Crystal	Symmetry	Functional	Result
CaIr2Zn5	Immm, #71	r2SCAN	conventional cell volume 287.7 Å³; number of atoms in the cell 16
BaPd2AsSb	I4/mmm, #139	r2SCAN	cell volume V 461.4 Å³; number of atoms in the cell 20